DFT results

PBEsol+DMFT gives hexagonal Co4AgNi (space group P-6m2) a linear specific heat coefficient γ of 82.98 mJ/(mol K²).
r2SCAN meta-GGA predicts that tetragonal Ca2IrAuN (space group P4/mmm) has an energy above hull (E_hull) of 0.0 meV atom⁻¹, an atomization energy per atom of 4.73 eV per atom, a density of states at the Fermi energy of 0.34 per eV per atom, an unenhanced Sommerfeld coefficient γ of 4.05 mJ/(mol K²), a mass density of 8.42 g/cm3 and a SOC-corrected formation energy of -0.826 eV per atom.
r2SCAN meta-GGA gives orthorhombic Sc6CoRh5 (space group Cmmm) an energy above hull (E_hull) of 3 meV atom⁻¹, an atomization energy per atom of 5.62 eV per atom, a density of states at the Fermi energy of 0.26 per eV per atom, an unenhanced Sommerfeld coefficient γ of 7.4 mJ/(mol K²) and a mass density of 7.11 g/cm3.
r2SCAN meta-GGA predicts that VNiPd2As2 (space group Pmc21) has an energy above hull (E_hull) of 37 meV atom⁻¹, an atomization energy per atom of 4.29 eV per atom, a density of states at the Fermi energy of 0.38 per eV per atom, an unenhanced Sommerfeld coefficient γ of 5.40 mJ/(mol K²) and a mass density of 8.93 g/cm3.
r2SCAN meta-GGA gives rhombohedral CaHgO2 (space group R-3m) an absolute entropy at 298.15 K of 107.84 J/(mol K).
r2SCAN+rVV10 predicts that double perovskite Cs2TlAgBr6 has an energy above hull (E_hull) of 0.0 meV atom⁻¹, an atomization energy per atom of 2.82 eV per atom, a density of states at the Fermi energy of 0.16 per eV per atom, an unenhanced Sommerfeld coefficient γ of 3.7 mJ/(mol K²), a mass density of 5.21 g/cm3 and a SOC-corrected formation energy of -1.209 eV per atom.
r2SCAN meta-GGA gives Hf8C3P2N3 (space group P-3m1) an energy above hull (E_hull) of 105 meV atom⁻¹, an atomization energy per atom of 7.36 eV per atom, a density of states at the Fermi energy of 0.18 per eV per atom, an unenhanced Sommerfeld coefficient γ of 6.9 mJ/(mol K²), a mass density of 12.14 g/cm3 and a SOC-corrected formation energy of -1.428 eV per atom.
r2SCAN+rVV10 predicts that a-C–H (86 at.% C and 14 at.% H, ρ = 2.292 g/cm³) (remark: a learned potential made the glass) has a S_vib(300 K) of 0.611 k_B per atom and an energy of zero-point motion of 186 meV atom⁻¹.